Calculated properties

GGA-PBEsol run on Rb3Zr2I7 [C2/c] finished: volumetric mass density = 4.63 g/cm³, E_hull (compound itself excluded from the hull) = 32 meV per atom
r2SCAN meta-GGA run on wurtzite lithium bromide finished: volumetric mass density = 2.88 g/cm³, E_hull (compound itself excluded from the hull) = -922 meV per atom, cohesive energy of the solid = 3.20 eV/atom; vs experimental value: LiBr (Fm-3m): density = 3.464 g/cm³ (298 K, given as specific gravity), cohesive energy = 148.7 kcal/mol
r2SCAN meta-GGA run on CaO₂ (calcium dioxide) [Pa-3] finished: volumetric mass density = 3.02 g/cm³, E_hull (compound itself excluded from the hull) = 67 meV per atom, cohesive energy of the solid = 4.68 eV/atom; vs experimental value: CaO2 (I4/mmm): density = 3.23 g/cm³
r2SCAN meta-GGA run on Sr₅Pt₄ [Pnma] finished: volumetric mass density = 8.07 g/cm³, E_hull (compound itself excluded from the hull) = 0 meV per atom, cohesive energy of the solid = 4.37 eV/atom, DOS(EF) = 0.24 per eV per atom
r²SCAN+rVV10 run on amorphous Ta95Hf5 oxide (remark: a learned potential made the glass) finished: specific mass = 7.66 g/cm³
r2SCAN meta-GGA run on PdPt₂Ag₄ [R-3m] finished: volumetric mass density = 13.3 g/cm³
r²SCAN+rVV10 run on amorphous 75SiO₂·21.2B₂O₃·3.8P₂O₅ (remark: a learned potential made the glass) finished: gravimetric density = 2.109 g/cm³, Young's modulus of elasticity = 42.805 GPa, average number of nearest neighbors per cation = 3.671, mean bond distance = 1.543 Å, energy of formation = -2.787 eV/atom
r2SCAN meta-GGA run on Mn₂IrPd₂Be [Pm] finished: volumetric mass density = 10.84 g/cm³, cohesive energy of the solid = 4.58 eV/atom, DOS(EF) = 0.494 per eV per atom